Compound, Space group, Case, Method, Remark, Result, experiment
CoAlO3, C2/m, -, DFT-r2SCAN, -, K0 205 GPa, -
SrAu4Cd2, I4/mmm, -, PBEsol with spin–orbit coupling, -, resistivity ρ at 300 K 13.0 uOhm cm, -
Mn5OF11, P1, -, r2SCAN+U, -, D_calc 3.65 g/cm³; ΔE vs. competing phases 63 meV per atom, -
La2Mg6Sn3, P-62m, -, DFT-r2SCAN, -, E_form -0.46 eV/atom, -
cadmium metavanadate, P-31m, -, CHGNet 0.3.0 (machine-learned potential), -, elastic stiffness c44 22.06 GPa; VRH Poisson's ratio 0.371; vL (polycrystal) 5.393 km s⁻¹; isotropic aggregate VS 2.444 km s⁻¹; Debye temperature derived from elastic moduli 360.3 K, -
BaCa2Si3O9, P-1, -, r2SCAN+rVV10, -, modulus of rigidity 46 GPa; Young's modulus 117 GPa, -
antifluorite Mg2Ge, Fm-3m, -, PBE+D3, -, cell parameter a 6.324 Å, a = 6.39 Å
amorphous Ga0.9La0.1O1.5 on GaN, -, -, r2SCAN with hybrid band edges, a learned potential made the glass; this method failed a lab check: barrier for electrons, "conduction band offset (CBO, Ga0.9La0.1O1.5 relative to GaN) 0.605 eV", -
Li16Cu5Al11, F-43m, "wavelength: 633, thickness: 10", "PBEsol, for the best-conducting or the mean polarisation", -, lowest plasmon resonance energy (max-conductivity or avg. polarization) 2.01 eV, -
2H-vanadium diselenide, -, -, PBEsol+DMFT, -, largest long-lived d-shell local moment in the paramagnetic state 0.587 μ_B; maximum equal-time d-shell moment 1.873 μ_B, -
MgMo2Si2 (100) surface, P4/mbm, terminated by half a layer of Mg over Si, DFT-r2SCAN, -, surface energy σ 2.20 J m-2, -
LiInPu2Cl8, P2/m, -, r2SCAN+rVV10 shifted to the HSE06 gap, -, long-wavelength refractive index 1.83; ε∞ 3.37; real part of the complex refractive index at 589 nm 1.89; Δn(λ → ∞) 0.067; birefringence Δn at 589 nm 0.056; direct absorption edge (α = 1 μm⁻¹) 2.54 eV, -
AgMnOSe, P4/nmm, -, DFT-r2SCAN, -, K0 74 GPa, -
strontium vanadate chlorapatite (Sr5V3O12Cl), -, -, DFT-r2SCAN, -, highest polar LO phonon frequency 913 cm^-1, -
Mg3In2F8, C2/m, -, r2SCAN+rVV10, -, hole effective mass along b 0.80 m0; mh* (21° from c) 1.4 m0; effective hole mass 19° away from the [101] direction 8.3 m0, -
Sr2ZnTeO6, I4/m, -, r2SCAN+U, -, E_form -2.32 eV/atom, -
Fe3Co2Rh3, R-3m, start: r²SCAN, G₀W₀@r2SCAN, -, excited-electron lifetime at 2 eV from one-shot GW 2.0 fs; mean free path for inelastic scattering of 2 eV electrons at the G0W0 level 0.9 nm; quasihole lifetime at 2 eV from one-shot GW 6.4 fs; hole IMFP at 2 eV (G0W0) 1.6 nm; mean free path for inelastic scattering of 5 eV electrons at the G0W0 level 1.0 nm; G₀W₀ majority-to-minority electron IMFP ratio λ↑/λ↓ at 2 eV 30.9, -
Zr4Bi3, I-43d, -, DFT-r2SCAN, -, magnitude of e²qQ/h at the Bi site 84.8 MHz; maximum bismuth nuclear quadrupole resonance (NQR) frequency 14.1 MHz, -
BaMg3GeN4, I4/m, -, "r2SCAN+U ΔSCF, scaled to measurement", -, predicted lowest Ce³⁺ 4f → 5d excitation energy 2.20 eV, -
TaNbVMo, Imm2, -, DFT-r2SCAN, -, modulus of rigidity 53.2 GPa; Young's modulus 146 GPa; Poisson coefficient 0.37; D_calc 10.7 g/cm³; bulk modulus (K) 191 GPa; A^U 1.3, -
Cs2ZrO3, Cmcm, -, DFT-r2SCAN, without LO-TO splitting, highest optical phonon frequency at Γ 703 cm^-1, -
Sc4Ni2InGe4, C2/m, -, DFT-r2SCAN, -, ρ × λ (worst axis) 93.7 ×10⁻¹⁶ Ω m², -
V2WMn, P4/mmm, -, DFT-r2SCAN, -, ρ × λ (worst axis) 31.6 ×10⁻¹⁶ Ω m², -
Rb2LaYTe4, P2/m, -, r2SCAN shifted to the HSE06 gap with spin–orbit coupling, -, long-wavelength refractive index 2.44; ε∞ 5.95; real part of the complex refractive index at 589 nm 2.76; Δn(λ → ∞) 0.154; birefringence Δn at 589 nm 0.293; direct absorption edge (α = 1 μm⁻¹) 2.48 eV, -